Simulation summary

When RbSb2Se4 (space group P-1) is calculated with hybrid DFT (HSE06), the calculated min. direct gap is 2.259 eV.
When ordered MgS0.2Se0.8 (space group I4/mmm) (-1.5% (001) biaxial strain) is calculated with DFT (r2SCAN), the calculated min. direct gap is 2.941 eV.